Task: estimate the r2SCAN+rVV10 result for Ba3Si2P4 [C2/c].
Answer: elastic constant (C11) 89.8 GPa, elastic constant (C12) 39.7 GPa, elastic constant (C13) 20.5 GPa, elastic constant (C22) 86.3 GPa, elastic constant (C23) 17.0 GPa and elastic constant (C33) 97.1 GPa

Q: What does r²SCAN give for Na2SrEuF8 [I-4m2]?
A: The mean Bader basin volume (Na) is 8.3 Å³, the mean Bader basin volume (Sr) is 15.8 Å³, the mean Bader basin volume (Eu) is 13.4 Å³ and the mean Bader basin volume (F) is 15.2 Å³.

Task: estimate the r2SCANh result for CaCN2 [R-3m].
Answer: formation energy -1.02 eV/atom
When CaCN2 (R-3m) is measured, the formation enthalpy is -84 kcal/mol (298 K).

Q: What does r²SCAN give for Nb4W3Rh [Pmmm]?
A: The electrons per atom (filled shells, Nb 4d) is 4.2, the band centre from the Fermi level (filled shells, Nb 4d) is -2.56 eV, the electrons per atom (filled shells, W 5d) is 5.0, the band centre from the Fermi level (filled shells, W 5d) is -2.26 eV, the electrons per atom (filled shells, Rh 4d) is 8.2 and the band centre from the Fermi level (filled shells, Rh 4d) is -3.46 eV.

Task: estimate the r2SCAN+SOC result for electrons in the conduction band of RhIn3 [P42/mnm] (remark: The undoped crystal's own electrons and holes change the coefficient by 10 μV/K or more up to 10²¹ per cm³ at 300 K, up to 10²¹ at 600 K and up to 10²¹ at 900 K, and the second set's often at heavier doping and lower temperature too. Those values, of which some even have their sign reversed, hang on the overlap, and on giving electrons and holes the same relaxation time. HSE06 gives these bands no gap).
Answer: Seebeck coefficient at 900 K (doping 1e+18 per cm³) -16 μV/K, Seebeck coefficient at 900 K (doping 1e+19 per cm³) -16 μV/K, Seebeck coefficient at 900 K (doping 1e+20 per cm³) -16 μV/K and Seebeck coefficient at 900 K (doping 1e+21 per cm³) -20 μV/K

Q: What does r²SCAN give for the (110) surface plane of chalcopyrite AgInSe2 [I-42d] (film thickness 8.6 Å)?
A: The surface ionization energy is 5.88 eV.

Task: estimate the r2SCAN+rVV10 result for SrMg3I8 [R-3m].
Answer: energy above hull 36 meV/atom, cohesive energy 2.95 eV/atom, density 4.36 g/cm³ and formation energy with spin-orbit coupling -1.348 eV/atom

Q: What does r²SCAN give for BaTiS4 [C2/c] (biaxial ε∥ = -1%, (100) plane) (remark: doubtful)?
A: The mean electron effective mass is 2.49 m_e.

Q: What does HSE06+SOC give for mobile holes (h⁺) in GeSb2Se4 [R-3m]?
A: The Seebeck coefficient at 600 K (doping 1e+18 per cm³) is 311 μV/K, the Seebeck coefficient at 600 K (doping 1e+19 per cm³) is 260 μV/K, the Seebeck coefficient at 600 K (doping 1e+20 per cm³) is 173 μV/K and the Seebeck coefficient at 600 K (doping 1e+21 per cm³) is 73 μV/K.

Task: estimate the PET-OMat-S+D3(BJ) (machine-learned potential) result for monoclinic Cu2SiS3 [Cc] (biaxial ε∥ = -1.5%, (001) plane).
Answer: volume 16.8 Å³/atom

Q: What does r2SCAN0 give for ordered BeCd0.5Hg0.5Se2 [I-4]?
A: The calculated band gap is 3.17 eV.

Task: estimate the r²SCAN result for glassy W60Si20N20 (remark: a learned potential made the glass).
Answer: density 14.1 g/cm³

Q: What does r²SCAN give for F interstitial at the NiSi(001)/Si(001) interface (1.12×10¹⁴/cm²) (remark: another sort of site lies lower; a nearly equal site gives another shift; an idealized interface; this method failed its lab check)?
A: The electron barrier is 0.70 eV and the hole barrier is 0.08 eV.

Q: What does r²SCAN give for Ti3Fe5 [P4/mmm]?
A: The colour CIELAB (L*) is 75, the colour CIELAB (a*) is 2, the colour CIELAB (b*) is 0.00 and the colour CIELAB (C*) is 2.

Task: estimate the r2SCAN+rVV10 result for Cr(O2)F4 [P-1].
Answer: electrons per atom (filled shells, Cr 3d) 3.7, band centre from the valence band top (filled shells, Cr 3d) -3.90 eV, electrons per atom (filled shells, O 2p) 3.7, band centre from the valence band top (filled shells, O 2p) -4.85 eV, electrons per atom (filled shells, F 2p) 5.5 and band centre from the valence band top (filled shells, F 2p) -4.32 eV

Task: estimate the PET-OMAD-S (machine-learned potential) result for In5Ga2Sb7 [R3m].
Answer: elastic constant C44 19.21 GPa, Poisson's ratio (Hill average) 0.284, Vickers hardness (empirical estimate) 3.220 GPa, longitudinal speed of sound in a polycrystal 3.538 km/s, transverse speed of sound in a polycrystal 1.942 km/s and elastic Debye temperature 201.3 K

Task: estimate the r²SCAN result for Ag4PdF5 [I4/m].
Answer: nearest neighbours (Pd–F) 2.07 Å and nearest neighbours (Ag–F) 2.41 Å

Q: What does r²SCAN give for orthorhombic CsCu5S3?
A: The electron density of states mass is 1.2 m_e, the effective density of conduction states at 300 K is 3.4e+19 per cm³, the distance to the next conduction band is 0.72 eV, the hole mass is 0.68 m_e, the hole density of states mass is 2.4 m_e and the effective density of valence states at 300 K is 9.3e+19 per cm³.

Q: What does r2SCAN+rVV10 give for PtTlBi [F-43m]?
A: The shear modulus is 15.3 GPa and the Young's modulus is 43.5 GPa.

Q: What does PBEsol+D3 give for HgBi2 [P-3m1]?
A: The calculated band gap is 0.00 eV.

Task: estimate the r2SCAN+U result for BiCrNbO6 [Cmm2].
Answer: vibrational free energy (50 K) 65 meV/atom, vibrational free energy (100 K) 64 meV/atom, vibrational free energy (200 K) 55 meV/atom, vibrational free energy (298 K) 38 meV/atom, vibrational free energy (600 K) -49 meV/atom and vibrational free energy (1000 K) -219 meV/atom

Task: estimate the r2SCAN+rVV10 result for perovskite GdScO3 (110) covered by hexagonal Hf (0001).
Answer: shortest distance across 2.04 Å and interface dipole 1.47 eV

Q: What does r2SCAN+rVV10 give for Na2ZnGe2Se6 [I4/mcm]?
A: The shear modulus is 12.9 GPa, the Young's modulus is 32.4 GPa, the Poisson ratio is 0.26, the density is 4.32 g/cm³, the hydrostatic bulk modulus is 21.2 GPa and the universal anisotropy index is 1.8.
As measured, Na2ZnGe2Se6 (I4/mcm) has a density of 4.303 g/cm³ (tetragonal, X-ray density).

Task: estimate the r2SCAN+rVV10 with HSE06 band edges result for R-3m KLuS2(10-14) on Pbcm PbO(100).
Answer: valence offset (film less substrate) -0.03 eV and conduction offset (film less substrate) 0.35 eV

Task: estimate the PBEsol result for NaGdSe2 [R-3m] (biaxial ε∥ = -1.6%, (0001) plane).
Answer: lowest optical phonon at the zone centre (negative if imaginary) 111.0 cm⁻¹

Q: What does DD-r2SCANH give for C9H5F3MoO3 [P1]?
A: The calculated smallest direct gap is 6.000 eV.

Q: What does PBEsol give for gamma'-MoC [P63/mmc] (at 4 GPa)?
A: The lowest optical phonon at the zone centre (negative if imaginary) is 153.3 cm⁻¹.

Task: estimate the r²SCAN result for Li3NbO4 [I-42m].
Answer: mean electron effective mass 2.72 m_e

Task: estimate the r²SCAN result for La2CoRhN [P4/mmm].
Answer: unscreened plasma energy of free electrons 2.82 eV, least unscreened plasma energy over polarisations 2.05 eV, lowest plasmon 10.97 eV, sunlight absorbed by an opaque piece 46 %, daylight through a 10 nm film 25 % and width of hyperbolic range 0.00 eV

Q: What does HSEsol give for the (10-10) surface plane of BaIrO3 [P63mc] (film thickness 9.9 Å)?
A: The work function is 3.51 eV.

Task: estimate the r2SCAN+rVV10 result for TlIn4Br5 [Immm].
Answer: energy above hull 68 meV/atom, cohesive energy 2.75 eV/atom, density 5.00 g/cm³ and formation energy with spin-orbit coupling -0.692 eV/atom

Task: estimate the r²SCAN result for Ce2Zn5Pb [Cmcm].
Answer: mean Bader charge (Ce) 1.42 e, mean Bader charge (Zn) -0.33 e and mean Bader charge (Pb) -1.18 e